Calculated properties

| compound | space group | functional | theoretical band gap E<sub>g</sub> [eV] |
|---|---|---|---|
| Mg<sub>2</sub>AlTaO<sub>6</sub> | R3, no. 146 | TASK | 5.5 |